Computed values

F-43m BN(110) on Im-3m Fe(110)
functional: r2SCAN+rVV10
remark: an idealized interface; this method failed its lab check
inverse interface capacitance with frozen ions: -1.5 m²/F
added equivalent oxide thickness with frozen ions: -0.5 Å